Sc6RhIr5 (Cmmm) was studied in DFT-r2SCAN, where its bulk modulus equals 176 GPa. AgMoCl6 (P-1) was studied in r2SCAN+U+rVV10, where its volume equals 24 Å³ per atom.